DFT results

At the MACE-MPA-0 (machine-learned potential) level, rutile RuO$_{2}$ (+5.4% [110]/[001] shear strain) shows an energy relative to the unstrained cell of 8.224 meV/atom and a shear stress of 4.425 GPa.